PBEsol, harmonic run on OsRuSi₂ (space group Fm3̄m, #225), element: Ru finished: lowest zone-centre optic phonon wavenumber calculated with PBEsol (negative when imaginary) = 222 cm-1, PBEsol wavenumber of the highest mode at q = 0 with no LO-TO correction = 341 cm-1, min ωph(q) over cell-doubling q (PBEsol, < 0 if imaginary) = 106 cm-1, PBEsol frequency of the most unstable phonon mode (negative, or 0 if no mode is unstable) = 0 cm-1, maximum phonon frequency (PBEsol) = 502 cm-1, PBEsol mean phonon frequency ⟨ω⟩ = 243 cm-1
PBEsol, harmonic run on CuF₃ (space group R3̄c, #167) finished: lowest zone-centre optic phonon wavenumber calculated with PBEsol (negative when imaginary) = 118 cm-1, PBEsol wavenumber of the highest mode at q = 0 with no LO-TO correction = 540 cm-1, min ωph(q) over cell-doubling q (PBEsol, < 0 if imaginary) = 90 cm-1, PBEsol frequency of the most unstable phonon mode (negative, or 0 if no mode is unstable) = 0 cm-1, maximum phonon frequency (PBEsol) = 562 cm-1, PBEsol mean phonon frequency ⟨ω⟩ = 285 cm-1
PBEsol, harmonic run on O₆Pb₂SnZr (space group R3m, #160) finished: lowest zone-centre optic phonon wavenumber calculated with PBEsol (negative when imaginary) = -93 cm-1, PBEsol wavenumber of the highest mode at q = 0 with no LO-TO correction = 774 cm-1, min ωph(q) over cell-doubling q (PBEsol, < 0 if imaginary) = -45 cm-1, PBEsol frequency of the most unstable phonon mode (negative, or 0 if no mode is unstable) = -93 cm-1, maximum phonon frequency (PBEsol) = 774 cm-1
PBEsol, harmonic run on Li2GeWO6 (space group R3) finished: lowest zone-centre optic phonon wavenumber calculated with PBEsol (negative when imaginary) = 188 cm-1, PBEsol wavenumber of the highest mode at q = 0 with no LO-TO correction = 886 cm-1, min ωph(q) over cell-doubling q (PBEsol, < 0 if imaginary) = 93 cm-1, PBEsol frequency of the most unstable phonon mode (negative, or 0 if no mode is unstable) = 0 cm-1, maximum phonon frequency (PBEsol) = 888 cm-1, PBEsol mean phonon frequency ⟨ω⟩ = 391 cm-1
PBEsol, harmonic run on CoCuHf₂Sn₂ (space group I4̄2d, #122), element: Sn finished: lowest zone-centre optic phonon wavenumber calculated with PBEsol (negative when imaginary) = 84 cm-1, PBEsol wavenumber of the highest mode at q = 0 with no LO-TO correction = 240 cm-1, min ωph(q) over cell-doubling q (PBEsol, < 0 if imaginary) = 65 cm-1, PBEsol frequency of the most unstable phonon mode (negative, or 0 if no mode is unstable) = 0 cm-1, maximum phonon frequency (PBEsol) = 261 cm-1, PBEsol mean phonon frequency ⟨ω⟩ = 161 cm-1
PBEsol, harmonic run on CsCuLa₂Se₄ (space group Cmcm, #63), element: Cu finished: lowest zone-centre optic phonon wavenumber calculated with PBEsol (negative when imaginary) = 33 cm-1, PBEsol wavenumber of the highest mode at q = 0 with no LO-TO correction = 202 cm-1, min ωph(q) over cell-doubling q (PBEsol, < 0 if imaginary) = 20 cm-1, PBEsol frequency of the most unstable phonon mode (negative, or 0 if no mode is unstable) = 0 cm-1, maximum phonon frequency (PBEsol) = 215 cm-1, PBEsol mean phonon frequency ⟨ω⟩ = 113 cm-1
PBEsol, harmonic run on Li₆O₂Te (space group Fd3̄m, #227) finished: lowest zone-centre optic phonon wavenumber calculated with PBEsol (negative when imaginary) = 64 cm-1, PBEsol wavenumber of the highest mode at q = 0 with no LO-TO correction = 673 cm-1, min ωph(q) over cell-doubling q (PBEsol, < 0 if imaginary) = -107 cm-1, PBEsol frequency of the most unstable phonon mode (negative, or 0 if no mode is unstable) = -107 cm-1, maximum phonon frequency (PBEsol) = 716 cm-1
PBEsol, harmonic run on Sr2HfZrO6 (space group Fm-3m) finished: lowest zone-centre optic phonon wavenumber calculated with PBEsol (negative when imaginary) = -179 cm-1, PBEsol wavenumber of the highest mode at q = 0 with no LO-TO correction = 858 cm-1, min ωph(q) over cell-doubling q (PBEsol, < 0 if imaginary) = -167 cm-1, PBEsol frequency of the most unstable phonon mode (negative, or 0 if no mode is unstable) = -179 cm-1, maximum phonon frequency (PBEsol) = 858 cm-1
PBEsol, harmonic run on NaCaAgC4 (space group R3m) finished: lowest zone-centre optic phonon wavenumber calculated with PBEsol (negative when imaginary) = 58 cm-1, PBEsol wavenumber of the highest mode at q = 0 with no LO-TO correction = 1943 cm-1, min ωph(q) over cell-doubling q (PBEsol, < 0 if imaginary) = 8 cm-1, PBEsol frequency of the most unstable phonon mode (negative, or 0 if no mode is unstable) = 0 cm-1, maximum phonon frequency (PBEsol) = 1945 cm-1, PBEsol mean phonon frequency ⟨ω⟩ = 389 cm-1
PBEsol, harmonic run on AuCs₂I₇ (space group I4/mmm, #139), element: Cs finished: lowest zone-centre optic phonon wavenumber calculated with PBEsol (negative when imaginary) = 8 cm-1, PBEsol wavenumber of the highest mode at q = 0 with no LO-TO correction = 184 cm-1, min ωph(q) over cell-doubling q (PBEsol, < 0 if imaginary) = 6 cm-1, PBEsol frequency of the most unstable phonon mode (negative, or 0 if no mode is unstable) = 0 cm-1, maximum phonon frequency (PBEsol) = 184 cm-1, PBEsol mean phonon frequency ⟨ω⟩ = 61 cm-1
PBEsol, harmonic run on AgSe₂Y (space group P3m1, #156), element: Ag finished: lowest zone-centre optic phonon wavenumber calculated with PBEsol (negative when imaginary) = 63 cm-1, PBEsol wavenumber of the highest mode at q = 0 with no LO-TO correction = 208 cm-1, min ωph(q) over cell-doubling q (PBEsol, < 0 if imaginary) = 18 cm-1, PBEsol frequency of the most unstable phonon mode (negative, or 0 if no mode is unstable) = 0 cm-1, maximum phonon frequency (PBEsol) = 230 cm-1, PBEsol mean phonon frequency ⟨ω⟩ = 122 cm-1